Simulation summary

| Formula | Symmetry | System | Theory | Remark | Result |
|---|---|---|---|---|---|
| Nb6CN5 | P-31m | - | PBEsol | - | lowest q = 0 optical phonon frequency ν_opt (minus sign if imaginary) 169.1 cm⁻¹; phonon-limited basal-plane resistivity at 300 K 21.93 μΩ cm; 300 K lattice-scattering resistivity along c 14.62 μΩ cm; electron-phonon mass enhancement parameter λ 0.308; electronic mean free path at T = 300 K 8.958 nm |
| YCu2 | Imma, orthorhombic | - | r2SCAN | - | Y root mean square displacement (1D RMSD) at 298 K 0.103 Å; Cu root mean square displacement (1D RMSD) at 298 K 0.109 Å |
| Na5InO4 | Pmmn, orthorhombic | - | r2SCAN | - | elastic stiffness constant C11 90.2 GPa; elastic stiffness constant C12 33.6 GPa; elastic stiffness constant C13 42.9 GPa; elastic stiffness constant C22 96.7 GPa; elastic stiffness constant C23 35.8 GPa; elastic stiffness constant C33 89.5 GPa |
| TbTi2Ga4 | I4/mmm, tetragonal | - | r2SCAN | 4f moments left out | total magnetic moment per atom 0.0 Bohr magnetons per atom |
| Y2O2(CN2) | P-3m1 | electrons | HSE06 + spin-orbit coupling | - | absolute Seebeck coefficient S(T = 300 K) at doping level N = 1e+18 cm⁻³ -467 μV/K; absolute Seebeck coefficient S(T = 300 K) at doping level N = 1e+19 cm⁻³ -272 μV/K; absolute Seebeck coefficient S(T = 300 K) at doping level N = 1e+20 cm⁻³ -108 μV/K; absolute Seebeck coefficient S(T = 300 K) at doping level N = 1e+21 cm⁻³ -34 μV/K |
| Pmmn Cu3Al(021) on top of Fm-3m strontium fluoride (111) | - | - | r2SCAN+rVV10 | this method failed a lab check: work of separation | work per unit area to separate the interface into two free surfaces 0.591 J m-2 |
| lutetium orthoniobate | C2/m, monoclinic | - | r2SCAN | - | energy separation ΔE to the next valence band 0.01 eV |
| AgInSnS4 | Imma, orthorhombic | - | HSE06 | - | electron Fermi-surface complexity factor calculated with the HSE06 hybrid functional 0.9; smallest principal electron effective mass (HSE06) 0.18 m0; me* (HSE06, heaviest direction) 0.20 m0; min[E_CB2(k) − E_CB1(k)] for k near the CBM (HSE06) 0.25 eV; assured Fermi surface complexity factor for electrons from HSE06 0.9; assured electron density-of-states effective mass (HSE06) 0.18 m0 |
| Y2Ni3PdSi4 | P-4m2, tetragonal | - | r2SCAN | metallic, and in good metals electrons carry most of the heat | K/μ 2.05; longitudinal sound velocity vL 6.26 km/s; transverse sound velocity 3.40 km/s; mean acoustic wave velocity 3.80 km/s; ΘD 456 K; κph,min 1.2 W/(m·K) |
| SnB5O7F3 | Cmc2_1, orthorhombic | - | r2SCAN | - | hole effective mass along [001] 1.7 m0; effective mass of holes in the a direction 3.2 m0; effective mass of holes in the b direction 3.5 m0 |
| Sc3Ni | Pnma, orthorhombic | - | r2SCAN | - | spectral width of the indefinite-permittivity range 0.00 eV; interband ε2 averaged over 800–2500 nm 29 |
| Ca10Al6Si13N30 | P1, triclinic | - | r2SCAN + spin-orbit coupling | - | valence-band spin splitting Δv 1 meV; SOC-induced conduction-band spin splitting 0.00 meV |
| BaCu2As4 | Fddd, orthorhombic | - | r2SCAN | - | L* 71; CIE 1976 a* coordinate -2; CIELAB b* 3; C* (CIELAB color) 3 |
| FeCoB2 | Amm2, orthorhombic | +2% biaxial strain in the (100) plane, indexed on the ordered cell | PBEsol | - | length of lattice vector a 2.937 Å; b-axis length 2.887 Å; unit-cell edge length c 7.401 Å |
| ScAgGe | P-62m, hexagonal | - | r2SCAN + spin-orbit coupling | The undoped crystal's own electrons and holes change the coefficient by 10 μV/K or more up to 10²⁰ per cm³ at 300 K, up to 10²¹ at 600 K and up to 10²¹ at 900 K, and the second set's often at heavier doping and lower temperature too. Those values, of which some even have their sign reversed, hang on the overlap, and on giving electrons and holes the same relaxation time. r2SCAN can close a real gap. HSE06 gives these bands no gap | Seebeck coefficient S (undoped, DOS scattering, 300 K) -17 μV/K; Seebeck coefficient S (undoped, DOS scattering, 600 K) 4 μV/K; Seebeck coefficient S (undoped, DOS scattering, 900 K) 18 μV/K |
| Na2GaRhO4 | P2/m, monoclinic | - | HSE06 | - | calculated bandgap energy 3.4 eV |
| Cu3CdTi4O12 | Im-3, cubic | - | r2SCAN+U | - | average net Bader charge per Cu atom 1.23 e; average net Bader charge per Cd atom 1.38 e; average net Bader charge per Ti atom 2.41 e; average net Bader charge per O atom -1.22 e |
| EuBr2·H2O | Pnma, orthorhombic | - | r2SCAN | - | atomic volume 19 Å^3/atom |
| Y2Al3Ge | Pmm2 | - | r2SCAN | metallic, and in good metals electrons carry most of the heat | K/μ 1.44; longitudinal sound velocity vL 5.79 km/s; transverse sound velocity 3.48 km/s; mean acoustic wave velocity 3.84 km/s; ΘD 412 K; κph,min 0.92 W/(m·K) |
| MgSi2B12 | Pnma, orthorhombic | B vacancy (V_B), 4c site (0.35, 0.25, 0.35) | r2SCAN with HSE06 band edges | - | number of unpaired electrons (q = +1) 0.00; number of unpaired electrons (q = 0) 1; number of unpaired electrons (q = -1) 2; number of unpaired electrons (q = -2) 1 |
| film of Pnma yttrium scandate (100) on Pnnm indium monosulfide (100) | - | - | r2SCAN+rVV10 with HSE06 band edges | - | VBM of YScO3 relative to InS -1.06 eV; CBM of YScO3 relative to InS 3.36 eV |
| CaCuAuSi2 | I4/mmm, tetragonal | disordered solid solution | r2SCAN | - | average Cu–Si nearest-neighbor distance 2.44 Å; average Au–Si nearest-neighbor distance 2.53 Å |
| YMoB4 | Pbam, orthorhombic | hole transport | HSE06 + spin-orbit coupling | - | absolute Seebeck coefficient S(T = 900 K) at doping level N = 1e+19 cm⁻³ 151 μV/K; absolute Seebeck coefficient S(T = 900 K) at doping level N = 1e+20 cm⁻³ 275 μV/K; absolute Seebeck coefficient S(T = 900 K) at doping level N = 1e+21 cm⁻³ 109 μV/K |
| Cs3Au3P2 | R-3m | +2.25% uniaxial strain along [11-20] | rev-vdW-DF2 | - | atomic volume 33 Å^3/atom |